Calculated properties

When amorphous Sm0.7B0.3O1.5 on Si is calculated with dielectric-dependent PBE0 (remark: a learned potential made the glass; this method failed its lab check; 4f levels left out), the calculated insulator gap is 6.120 eV. We ran r²SCAN+rVV10 on Sc2C(0001) (P-3m1) on V2AlC(0001) (P6_3/mmc) and found that its work of separation is 3.19 J/m², its shortest distance across is 2.85 Å and its contact potential is -0.694 eV. We ran PET-OMat-S (machine-learned potential) on Zr2Co2Ag in Immm, orthorhombic (+1.5% biaxial strain in the (001) plane) (remark: without LO-TO splitting) and found that its top optical phonon is 253 cm-1. When C3H9AlO9 in R-3, rhombohedral is calculated with r²SCAN+rVV10, the energy above hull is 66 meV/atom, the cohesive energy is 4.61 eV/atom and the density is 1.65 g/cm³. When Ba2Pd2Cu in C2/c, monoclinic is calculated with DFT (r2SCAN), the absorption of a small sphere in water (400 to 700 nm) is 19 μm²/μm³ and the absorption of a small sphere in water (700 to 1350 nm) is 7.2 μm²/μm³. When Sr2Rh4Ga3Sn in P-4m2 is calculated with DFT (r2SCAN), the permittivity at 633 nm (ε1) is -5.8 and the permittivity at 633 nm (ε2) is 17. When Sc2NiGa in P4/mmm, tetragonal is calculated with DFT (r2SCAN), the elastic constant (C11) is 150 GPa, the elastic constant (C12) is 65.9 GPa, the elastic constant (C13) is 84.8 GPa, the elastic constant (C33) is 122 GPa, the elastic constant (C44) is 61.8 GPa and the elastic constant (C66) is 64.3 GPa. We ran rSCAN on CuSnS3 in R-3, rhombohedral (-0.75% uniaxial strain along [0001]) and found that its calculated band gap is 0.00 eV. When SiN in Pnnm is calculated with DFT (r2SCAN), the lowest optical phonon at the zone centre (negative if imaginary) is 79.54 cm⁻¹, the mean electronic relative permittivity is 4.836 and the long-wavelength refractive index (mean over directions) is 2.199. Experimentally, SiN (phase not stated) has a refractive index of 2.2 (at 1550 nm, LPCVD film, nominal composition). When Sr2CaSb2 in P-3m1 is calculated with r²SCAN+rVV10, the nearest neighbours (Sr–Sb) is 3.24 Å and the nearest neighbours (Ca–Sb) is 3.47 Å. We ran hybrid DFT (HSE06) on Rb2Na3CuAs2 in P6_3/mmc, hexagonal and found that its calculated band gap is 0.83 eV. We ran DFT-PBEsol on MnCoCd2 in P4/mmm, tetragonal (remark: without LO-TO splitting) and found that its top optical phonon is 232 cm-1. We ran r²SCAN and r²SCAN+rVV10 on LiClO4·3H2O in P6_3mc, hexagonal (remark: signs depend on the cell's orientation) and found that its Pockels coefficient (r33) is 1.76 pm/V, its Pockels coefficient (r13) is -0.73 pm/V and its Pockels coefficient (r51) is -0.40 pm/V. We ran DFT (r2SCAN) on AcOsAl4Si2 in P4/mmm, tetragonal and found that its field gradient Vzz (Ac) is 13.6 ×10²¹ V/m², its field gradient's asymmetry (Ac) is 0.00, its field gradient Vzz (Al) is 3.34 ×10²¹ V/m², its field gradient's asymmetry (Al) is 0.89, its quadrupole coupling size (Al) is 11.8 MHz and its highest NQR line (Al) is 3.19 MHz. When LuYO2(O2) in Cm, monoclinic (at 300 K) is calculated with DFT (r2SCAN), the lattice thermal conductivity (a) is 18 W/(m K), the lattice thermal conductivity (b) is 17 W/(m K) and the lattice thermal conductivity (c) is 12 W/(m K). We ran DFT (r2SCAN) on BaSr2Zn4 in Immm, orthorhombic and found that its plasma frequency is 3.59 eV, its rms Fermi velocity is 4.29 ×10⁵ m/s, its resistivity times mean free path is 19.3 ×10⁻¹⁶ Ω m², its lowest plasma frequency is 3.30 eV, its highest plasma frequency is 3.81 eV and its resistivity times mean free path along best axis is 16.3 ×10⁻¹⁶ Ω m². When HfNb2VC4 in P4/mmm is calculated with DFT-PBEsol, the density of states within about 0.2 eV of the Fermi level is 0.423 states/eV per atom, the shear modulus (Hill average) is 211.2 GPa, the Young's modulus (Hill average) is 512.1 GPa, the elastic constant C11 is 660.2 GPa, the elastic constant C12 is 107.8 GPa and the elastic constant C13 is 120.6 GPa. When Ba2P2S6 (barium hexathiohypodiphosphate) in P2_1/c, monoclinic is calculated with r²SCAN+rVV10, the electron density of states mass is 4.0 m_e, the effective density of conduction states at 300 K is 2e+20 per cm³, the distance to the next conduction band is 0.00 eV, the hole mass is 2.3 m_e, the hole density of states mass is 3.4 m_e and the effective density of valence states at 300 K is 1.6e+20 per cm³. When Ba2MgZrSe5 in Cmc2_1, orthorhombic is calculated with r²SCAN+rVV10, the shear modulus is 22.7 GPa, the Young's modulus is 57.7 GPa, the Poisson ratio is 0.27, the density is 5.10 g/cm³, the hydrostatic bulk modulus is 40.8 GPa and the universal anisotropy index is 0.44. When antisite S on the In sublattice in Sc3InS6 in R3, rhombohedral (in the growth that favours it most) is calculated with r²SCAN with HSE06 band edges, the formation energy with Fermi level at valence band top (charge +1) is 1.20 eV, the formation energy with Fermi level at valence band top (charge 0) is 2.14 eV and the formation energy with Fermi level at valence band top (charge -1) is 3.11 eV. When MgCd4Te5 in R3m is calculated with HSE06 + spin-orbit coupling, the undoped conductivity over relaxation time (900 K) is 0.00034 ×10¹⁸ per Ω m s. We ran DFT (r2SCAN) on Ti4Rh3Cu4 in Immm, orthorhombic and found that its plasma frequency is 3.12 eV, its rms Fermi velocity is 2.95 ×10⁵ m/s, its resistivity times mean free path is 16.3 ×10⁻¹⁶ Ω m², its lowest plasma frequency is 1.58 eV, its highest plasma frequency is 4.18 eV and its resistivity times mean free path along best axis is 9.55 ×10⁻¹⁶ Ω m². We ran r²SCAN with HSE06 band edges on a missing O atom in Lu3AlO6 in Cmc2_1, orthorhombic (site 8b at 0.16 0.02 0.27) (remark: further charges may be stable) and found that its transition level above valence band (+2/+1) is 3.30 eV, its transition level below conduction band (+2/+1) is 2.49 eV, its transition level above valence band (+1/0) is 4.15 eV and its transition level below conduction band (+1/0) is 1.64 eV. We ran r²SCAN+rVV10 shifted to the HSE06 gap on C5H5CdCl3N4 in P2_1/c, monoclinic and found that its refractive index at 589 nm (along b) is 1.67, its refractive index at 589 nm (at 29° from c) is 1.85 and its refractive index at 589 nm (at 22° from a) is 1.95.